Calculated properties

barium zinc cobalt fluoride (BaZnCo₂F₈) (P-1, triclinic)
functional: r2SCAN+U
electric field gradient V_zz at Ba: 17.2 ×10²¹ V/m²
η_Q(Ba): 0.80
absolute value of the nuclear quadrupole coupling constant of barium: 98.1 MHz
highest nuclear quadrupole resonance frequency of barium: 54.0 MHz
electric field gradient V_zz at Zn: 3.79 ×10²¹ V/m²
η_Q(Zn): 0.86

ordered Na₁.₅Li₀.₅MnO₃ (C2/m, monoclinic)
functional: r2SCAN+U
electric field gradient V_zz at Li: 0.058 ×10²¹ V/m²
η_Q(Li): 0.16
absolute value of the nuclear quadrupole coupling constant of lithium: 0.056 MHz
highest nuclear quadrupole resonance frequency of lithium: 0.028 MHz
electric field gradient V_zz at Mn: 1.11 ×10²¹ V/m²
η_Q(Mn): 0.04

zirconium titanium antimonide (ZrTi₆Sb₆) (P6/mmm, hexagonal)
functional: DFT (r2SCAN)
electric field gradient V_zz at Zr: -9.27 ×10²¹ V/m²
η_Q(Zr): 0.00
absolute value of the nuclear quadrupole coupling constant of zirconium: 39.4 MHz
highest nuclear quadrupole resonance frequency of zirconium: 11.8 MHz
electric field gradient V_zz at Ti: -4.87 ×10²¹ V/m²
η_Q(Ti): 0.70

cesium rubidium vanadium chloride (CsRb₂VCl₆) (P2₁/m, monoclinic)
functional: r2SCAN+U+rVV10
electric field gradient V_zz at Cs: -6.85 ×10²¹ V/m²
η_Q(Cs): 0.93
absolute value of the nuclear quadrupole coupling constant of cesium: 0.568 MHz
highest nuclear quadrupole resonance frequency of cesium: 0.110 MHz
electric field gradient V_zz at V: 7.36 ×10²¹ V/m²
η_Q(V): 0.44

Cs₈SI₃Cl₃ (R-3m, rhombohedral)
functional: r2SCAN+rVV10
electric field gradient V_zz at S: -0.111 ×10²¹ V/m²
η_Q(S): 0.00
absolute value of the nuclear quadrupole coupling constant of sulfur: 0.187 MHz
highest nuclear quadrupole resonance frequency of sulfur: 0.093 MHz
electric field gradient V_zz at I: -4.07 ×10²¹ V/m²
η_Q(I): 0.06

CaAg(CO₃)₂ (C2/c, monoclinic)
functional: DFT (r2SCAN)
electric field gradient V_zz at C: 2.96 ×10²¹ V/m²
η_Q(C): 0.09

rubidium technetium fluoride (Rb₂TcF₆) (P-3m1, trigonal)
functional: DFT (r2SCAN)
electric field gradient V_zz at Rb: -0.31 ×10²¹ V/m²
η_Q(Rb): 0.00
absolute value of the nuclear quadrupole coupling constant of rubidium: 1.01 MHz
highest nuclear quadrupole resonance frequency of rubidium: 0.506 MHz
electric field gradient V_zz at Tc: 1.94 ×10²¹ V/m²
η_Q(Tc): 0.00

Sc₆CoBi₂ intermetallic (P-62m, hexagonal)
functional: DFT (r2SCAN)
electric field gradient V_zz at Co: 2.55 ×10²¹ V/m²
η_Q(Co): 0.00
absolute value of the nuclear quadrupole coupling constant of cobalt: 25.8 MHz
highest nuclear quadrupole resonance frequency of cobalt: 5.54 MHz
electric field gradient V_zz at Bi: -1.73 ×10²¹ V/m²
η_Q(Bi): 0.00

Ba₂AuIn₃Al₄ intermetallic (P-4m2, tetragonal)
functional: DFT (r2SCAN)
electric field gradient V_zz at Ba: -2.69 ×10²¹ V/m²
η_Q(Ba): 0.63
absolute value of the nuclear quadrupole coupling constant of barium: 15.3 MHz
highest nuclear quadrupole resonance frequency of barium: 8.17 MHz

SmCdGa (P-62m)
functional: DFT (r2SCAN)
electric field gradient V_zz at Cd: -3.54 ×10²¹ V/m²
η_Q(Cd): 0.73

AlSbO4 (Cmmm)
functional: DFT (r2SCAN)
electric field gradient V_zz at Al: -1.18 ×10²¹ V/m²
η_Q(Al): 0.24
absolute value of the nuclear quadrupole coupling constant of aluminum: 4.18 MHz
highest nuclear quadrupole resonance frequency of aluminum: 1.24 MHz
electric field gradient V_zz at Sb: -10.5 ×10²¹ V/m²
η_Q(Sb): 0.74

V₅Mo₂Al₂ intermetallic (P-1, triclinic)
functional: DFT (r2SCAN)
electric field gradient V_zz at Mo: 4.05 ×10²¹ V/m²
η_Q(Mo): 0.18
absolute value of the nuclear quadrupole coupling constant of molybdenum: 2.15 MHz
highest nuclear quadrupole resonance frequency of molybdenum: 0.642 MHz
electric field gradient V_zz at Al: -1.58 ×10²¹ V/m²
η_Q(Al): 0.73